1. KNa$_{2}$Ag$_{3}$P$_{2}$ in R-3m: r2SCAN shifted to the HSE06 gap computed absorption onset relative to the band gap 0.11 eV, threshold energy for direct absorption of 10 per micrometer 1.92 eV, direct absorption coefficient at 589 nm 23 per μm, limiting efficiency of a 0.5-micrometre-thick solar cell based on the direct absorption spectrum 29.1 %
2. C$_{7}$H$_{4}$FeN$_{2}$O$_{6}$ in Pna2$_{1}$: r2SCAN+rVV10 shifted to the HSE06 gap computed absorption onset relative to the band gap 0.00 eV, threshold energy for direct absorption of 10 per micrometer 1.82 eV, direct absorption coefficient at 589 nm 14 per μm, limiting efficiency of a 0.5-micrometre-thick solar cell based on the direct absorption spectrum 19.6 %
3. stannite-type copper zinc silicon selenide: r2SCAN shifted to the HSE06 gap computed absorption onset relative to the band gap 0.05 eV, threshold energy for direct absorption of 10 per micrometer 2.65 eV, direct absorption coefficient at 589 nm 3.9 per μm, limiting efficiency of a 0.5-micrometre-thick solar cell based on the direct absorption spectrum 28.0 %
4. RbCdPdBr$_{6}$ in C2: r2SCAN+rVV10 shifted to the HSE06 gap computed absorption onset relative to the band gap 0.05 eV, threshold energy for direct absorption of 10 per micrometer 2.55 eV, direct absorption coefficient at 589 nm 0.027 per μm, limiting efficiency of a 0.5-micrometre-thick solar cell based on the direct absorption spectrum 17.2 %
5. V2Te9 in C2/c: r2SCAN+rVV10 shifted to the HSE06 gap computed absorption onset relative to the band gap 0.16 eV, threshold energy for direct absorption of 10 per micrometer 1.25 eV, direct absorption coefficient at 589 nm 35 per μm, limiting efficiency of a 0.5-micrometre-thick solar cell based on the direct absorption spectrum 24.3 %
6. molybdenum dinitride in P6$_{3}$/mmc: r2SCAN shifted to the HSE06 gap computed absorption onset relative to the band gap 0.00 eV, threshold energy for direct absorption of 10 per micrometer 1.86 eV, direct absorption coefficient at 589 nm 18 per μm, limiting efficiency of a 0.5-micrometre-thick solar cell based on the direct absorption spectrum 30.6 %
7. FeMoCl6 in P-31c: r2SCAN+U+rVV10 shifted to the HSE06 gap computed absorption onset relative to the band gap 0.05 eV, threshold energy for direct absorption of 10 per micrometer 1.96 eV, direct absorption coefficient at 589 nm 12 per μm, limiting efficiency of a 0.5-micrometre-thick solar cell based on the direct absorption spectrum 24.0 %
8. RbErZnTe$_{3}$ in Cmcm: r2SCAN+rVV10 shifted to the HSE06 gap (remark: 4f levels left out) computed absorption onset relative to the band gap 0.22 eV, threshold energy for direct absorption of 10 per micrometer 2.91 eV, direct absorption coefficient at 589 nm 0.00 per μm, limiting efficiency of a 0.5-micrometre-thick solar cell based on the direct absorption spectrum 14.1 %
9. TbCuS$_{2}$ in P2$_{1}$/c: r2SCAN shifted to the HSE06 gap (remark: 4f levels left out) computed absorption onset relative to the band gap 0.06 eV, threshold energy for direct absorption of 10 per micrometer 2.89 eV, direct absorption coefficient at 589 nm 0.00 per μm, limiting efficiency of a 0.5-micrometre-thick solar cell based on the direct absorption spectrum 17.0 %
10. AlPSe$_{3}$S in P1: r2SCAN+rVV10 shifted to the HSE06 gap computed absorption onset relative to the band gap 0.72 eV, threshold energy for direct absorption of 10 per micrometer 3.64 eV, direct absorption coefficient at 589 nm 0.00 per μm, limiting efficiency of a 0.5-micrometre-thick solar cell based on the direct absorption spectrum 3.8 %
11. K$_{3}$AgPu$_{2}$O$_{9}$ in P-3m1: r2SCAN shifted to the HSE06 gap computed absorption onset relative to the band gap 0.08 eV, threshold energy for direct absorption of 10 per micrometer 2.30 eV, direct absorption coefficient at 589 nm 0.67 per μm, limiting efficiency of a 0.5-micrometre-thick solar cell based on the direct absorption spectrum 19.2 %
12. Sr$_{6}$As$_{2}$PCl$_{3}$ in C2/m: r2SCAN+rVV10 shifted to the HSE06 gap computed absorption onset relative to the band gap 0.11 eV, threshold energy for direct absorption of 10 per micrometer 2.48 eV, direct absorption coefficient at 589 nm 0.00 per μm, limiting efficiency of a 0.5-micrometre-thick solar cell based on the direct absorption spectrum 17.9 %
13. La$_{2}$Te$_{2}$S in Ibam: r2SCAN+rVV10 shifted to the HSE06 gap computed absorption onset relative to the band gap 1.24 eV, threshold energy for direct absorption of 10 per micrometer 2.88 eV, direct absorption coefficient at 589 nm 2.9 per μm, limiting efficiency of a 0.5-micrometre-thick solar cell based on the direct absorption spectrum 6.8 %
14. WMo$_{2}$Te$_{6}$ in P3m1: r2SCAN+rVV10 shifted to the HSE06 gap computed absorption onset relative to the band gap 0.21 eV, threshold energy for direct absorption of 10 per micrometer 1.57 eV, direct absorption coefficient at 589 nm 27 per μm, limiting efficiency of a 0.5-micrometre-thick solar cell based on the direct absorption spectrum 28.0 %
15. Rb$_{2}$TbSbTe$_{4}$ in P2/m: r2SCAN+rVV10 shifted to the HSE06 gap (remark: 4f levels left out) computed absorption onset relative to the band gap 0.19 eV, threshold energy for direct absorption of 10 per micrometer 2.24 eV, direct absorption coefficient at 589 nm 2.1 per μm, limiting efficiency of a 0.5-micrometre-thick solar cell based on the direct absorption spectrum 22.0 %
16. CuAs$_{2}$Cl in R3m: r2SCAN+rVV10 shifted to the HSE06 gap computed absorption onset relative to the band gap 0.73 eV, threshold energy for direct absorption of 10 per micrometer 1.80 eV, direct absorption coefficient at 589 nm 16 per μm, limiting efficiency of a 0.5-micrometre-thick solar cell based on the direct absorption spectrum 13.7 %